Simulation summary

ScMg [Pmmn, orthorhombic] by DFT (r2SCAN) → (ρλ)_max (worst transport axis) 28.8 ×10⁻¹⁶ Ω m², current spin polarisation P -11 %
In₅Cu [P3̄m1, trigonal] by DFT-PBEsol (remark: without LO-TO splitting) → maximum zone-center phonon frequency (no LO-TO splitting) 179 1/cm
Ti₂TaW₆ [C2/m, monoclinic] by DFT (r2SCAN) → (ρλ)_max (worst transport axis) 11.4 ×10⁻¹⁶ Ω m²
VMnFeIr [F-43m] by DFT (r2SCAN) → average net Bader charge per V atom 1.17 e, average net Bader charge per Mn atom 0.61 e, average net Bader charge per Fe atom -0.09 e, average net Bader charge per Ir atom -1.69 e
CoNiAl2 [P4/mmm] by DFT (r2SCAN) → mean combined spin moment of each Co atom and the polarization it induces 0.72 μ_B
Bi₂Mo₃Te₃ [P2₁/m, monoclinic] by r²SCAN+rVV10 → volume per atom 30 Å³/atom
SD-Li₂PO₂N by DFT (r2SCAN) → average Li vibrational frequency ω_av 421 1/cm, average P vibrational frequency ω_av 617 1/cm, average O vibrational frequency ω_av 506 1/cm, average N vibrational frequency ω_av 672 1/cm
Te₂PtS₆ [C2/m, monoclinic], +1.5% uniaxial strain along [010], other dimensions held by rev-vdW-DF2 → strain energy 1.790 meV/atom, σ_uniaxial (tensile > 0) 1.732 GPa
Ti5Si [R32], (10-11) surface, ending in half a plane of Ti over Ti and Ti and, on the other side, ending in half a plane of Ti over Ti and Si by DFT (r2SCAN) → mean surface excess energy per unit area 2.27 J/m^2, mean tensile surface stress averaged over in-plane directions 2.3 N/m
apatite-type Sr₁₀(PO₄)₆S, (0001) face, Sr termination above 3 O by DFT (r2SCAN) → surface energy γ 0.7 J/m^2
ordered ScSb₀.₂As₀.₈ [I4/m, tetragonal] by DFT (r2SCAN) → reflectivity (450 nm) 41 %, reflectivity (550 nm) 42 %, reflectivity (633 nm) 43 %, reflectivity (650 nm) 43 %
film of Co₂Si(001) on ZnPtF₆(011̄2) by r²SCAN+rVV10 → minimum distance across the interface d_min 1.90 angstrom, interface dipole Δ -2.42 eV
Ba₂LaNbO₆ [C2/m, monoclinic], valence-band holes by HSE06 + SOC → max. power factor/τ (T = 300 K) 24 ×10¹⁰ W/(m K² s), max. power factor/τ (T = 600 K) 35 ×10¹⁰ W/(m K² s), max. power factor/τ (T = 900 K) 41 ×10¹⁰ W/(m K² s)
CaB₂S₄ [R3̄, rhombohedral] by DFT (r2SCAN) → electron density-of-states effective mass 4.0 m_0, conduction-band effective DOS at 300 K 2e+20 cm⁻³, energy separation to the next conduction band 0.00 eV, hole effective mass m_p* 2.9 m_0, valence-band density-of-states effective mass 6.8 m_0, valence band effective density of states N_v at 300 K 4.4e+20 cm⁻³
HfSi₂C₃ [P3m1, trigonal] by DFT-PBEsol (remark: doubtful) → average high-frequency dielectric constant 12.19, orientationally averaged refractive index in the long-wavelength limit 3.491
V₂FeRh₃ [Cmmm, orthorhombic] by r²SCAN + SOC → net spin magnetization 0.09 T
HfRhIrSn [F-43m], 193Ir Mössbauer spectrum by DFT (r2SCAN) → iridium isomer shift referenced to metallic iridium 0.16 mm/s
monoclinic SrNb₂O₆, W substituting for Nb (W(Nb)), site 4e at 0.01 0.53 0.14 by DD-RSH-CAM (remark: further charges may be stable) → (+/0) donor level above the valence band 4.58 eV, (+/0) donor level below the conduction band 1.04 eV
MnAmS3 [Pnma] by DFT (r2SCAN) → Mn 3d PDOS at E_F (states/eV/Mn atom) 0.26, Am 6d PDOS at E_F (states/eV/Am atom) 0.11, Am 5f PDOS at E_F (states/eV/Am atom) 1.32, S 3p PDOS at E_F (states/eV/S atom) 0.25
rock-salt ZrN, neutral Zr vacancy (V(Zr)), Zr-rich by DFT (r2SCAN) → energy of formation with atoms fixed at their unrelaxed positions 3.50 eV, net magnetic moment change Δμ 0.0 μ_B
MgVPt₆ [P4/mmm, tetragonal] by DFT (r2SCAN) → logarithmic derivative of the magnetic moment with respect to volume 2.60, bulk modulus B 230 GPa
MnPt₄CuGa₂ [P4/mmm, tetragonal] by r²SCAN + SOC → anisotropy constant K 3.25 MJ/m³, magnetocrystalline energy 2.3 meV per magnetic atom
a-Si–N (42.9 at.% Si and 57.1 at.% N), Zn at an interstitial site (Znᵢ), mean over sites, Fermi level at the valence band's top, against hcp Zn by DFT (r2SCAN) (remark: the same calculation in HSE06 failed its lab check in oxides; a learned potential made the glass) → E_f (q = +2) -0.71 eV, E_f (q = +1) 0.75 eV, E_f (q = 0) 2.24 eV
Mg₄SnBi [C2/c, monoclinic] by DFT (r2SCAN) → interband imaginary permittivity ε″ at 3 eV 17, interband imaginary permittivity ε″ at 5 eV 4.0
BaCaMn₄As₄ [Pm, monoclinic], +2% biaxial strain in the (001) plane by DFT-PBEsol → electronic density of states near the Fermi level (within about 0.2 eV) 0.731 states/eV per atom, spin polarization near E_F 4.08 %, maximum spin magnetic moment on a single atom 3.104 μ_B, strain energy 4.144 meV/atom, mean biaxial stress (tension positive) 1.607 GPa
RuOF [P2₁/c, monoclinic] by DFT (r2SCAN) → real permittivity ε′ at 633 nm 2.0, absorptive part ε_2 of the complex permittivity for 633 nm light 7.4
bulk Janus 3R-MoSeS by DFT (r2SCAN) → conduction band edge slope dE_c/dT at 300 K with fixed lattice parameters -0.19 meV/K, zero-point renormalization of the conduction band minimum at fixed lattice parameters -32 meV, CB edge energy shift ΔE_c at 300 K excluding lattice expansion -68 meV
CdTe, interstitial Na (Naᵢ) diffusion, q=+1 by hybrid DFT (HSE06) (remark: this method missed its lab check) → three-dimensional diffusion barrier 0.58 eV
LaRu₂Zn₂C [P4/mmm, tetragonal], neutral C vacancy (V(C)), 24-atom cell, from the pure elements by PET-MAD-S 1.6 (machine-learned potential) → E_form 1.6 eV
Mg₆Sn₂N [Fm3̄m, cubic] by DFT (r2SCAN) → unscreened Drude ħω_p 3.49 eV, first (lowest) plasmon energy 13.19 eV, fraction of incident sunlight absorbed by an opaque specimen 44 %, T_vis of a 10 nm film 14 %, mean imaginary dielectric constant ε₂ due to interband transitions at wavelengths of 800 to 2500 nm 13
In₂PbBr₂I₂ [C2/m, monoclinic], +2.4% biaxial strain in the (100) plane, other dimensions held by CHGNet 0.3.0 (machine-learned potential) → strain energy 2.951 meV/atom, mean biaxial stress (tension positive) 0.486 GPa
film of Y₂GeO₅(101̄) on Ag₃PS₄(100) by r²SCAN+rVV10 → separation work 0.53 J/m^2, minimum distance across the interface d_min 2.17 angstrom, interface dipole Δ -0.10 eV